First-principles data

Task: estimate the r²SCAN result for orthorhombic Sc3FeSi3 in Pnma, orthorhombic.
Answer: mean Bader charge (Sc) 1.49 e, mean Bader charge (Fe) -0.38 e and mean Bader charge (Si) -1.36 e

Q: What does r²SCAN give for orthorhombic HfNiCu in Cmcm, orthorhombic?
A: The mean Bader charge (Hf) is 1.58 e, the mean Bader charge (Ni) is -1.15 e and the mean Bader charge (Cu) is -0.43 e.

Task: estimate the r²SCAN result for orthorhombic Ca4Cu5P6 in Cmcm, orthorhombic.
Answer: mean Bader charge (Ca) 1.41 e, mean Bader charge (Cu) 0.19 e and mean Bader charge (P) -1.10 e

Task: estimate the r²SCAN result for CdZn3S4 in P-43m.
Answer: mean Bader charge (Cd) 0.92 e, mean Bader charge (Zn) 0.97 e and mean Bader charge (S) -0.96 e

Task: estimate the r²SCAN result for tetragonal TiAl2Si in I4/mmm, tetragonal.
Answer: mean Bader charge (Ti) 1.03 e, mean Bader charge (Al) 0.23 e and mean Bader charge (Si) -1.49 e

Task: estimate the r²SCAN result for orthorhombic CeScSi3 in Cmcm, orthorhombic.
Answer: mean Bader charge (Ce) 1.34 e, mean Bader charge (Sc) 1.48 e and mean Bader charge (Si) -0.94 e

Task: estimate the r²SCAN result for monoclinic Sr2BiCuO6 in C2/m, monoclinic.
Answer: mean Bader charge (Sr) 1.63 e, mean Bader charge (Bi) 2.54 e, mean Bader charge (Cu) 1.27 e and mean Bader charge (O) -1.18 e

Q: What does r²SCAN give for rhombohedral Cu18Ga in R-3, rhombohedral?
A: The mean Bader charge (Cu) is -0.01 e and the mean Bader charge (Ga) is 0.27 e.

Q: What does r2SCAN+rVV10 give for C14H15BrO3 in P21?
A: The mean Bader charge (C) is 0.21 e, the mean Bader charge (H) is 0.05 e, the mean Bader charge (O) is -1.17 e and the mean Bader charge (Br) is -0.19 e.

Q: What does r²SCAN give for orthorhombic Gd3LuV4O16 in C222, orthorhombic?
A: The mean Bader charge (Gd) is 2.25 e, the mean Bader charge (Lu) is 2.30 e, the mean Bader charge (V) is 2.27 e and the mean Bader charge (O) is -1.13 e.

Q: What does r²SCAN give for Ag2Zr(SeO3)2F2 in Cmce?
A: The mean Bader charge (Ag) is 0.71 e, the mean Bader charge (Zr) is 2.81 e, the mean Bader charge (Se) is 2.08 e, the mean Bader charge (O) is -1.14 e and the mean Bader charge (F) is -0.77 e.

Task: estimate the r2SCAN+rVV10 result for Ca2LaIr in Cmcm.
Answer: mean Bader charge (Ca) 1.08 e, mean Bader charge (La) 0.48 e and mean Bader charge (Ir) -2.63 e

Q: What does r²SCAN give for hexagonal Tb3WO6(BO3) in P63, hexagonal?
A: The mean Bader charge (Tb) is 2.27 e, the mean Bader charge (W) is 3.11 e, the mean Bader charge (B) is 2.40 e and the mean Bader charge (O) is -1.37 e.

Q: What does r2SCAN+rVV10 give for Ag3HfS4 in P-43m?
A: The mean Bader charge (Ag) is 0.40 e, the mean Bader charge (Hf) is 1.98 e and the mean Bader charge (S) is -0.80 e.

Q: What does r2SCAN+U give for Rh2O3(II)-type ferric oxide?
A: The mean Bader charge (Fe) is 1.91 e and the mean Bader charge (O) is -1.27 e.

Q: What does r²SCAN give for orthorhombic TiCu7Al5 in Imm2, orthorhombic?
A: The mean Bader charge (Ti) is 1.29 e, the mean Bader charge (Cu) is -0.95 e and the mean Bader charge (Al) is 1.08 e.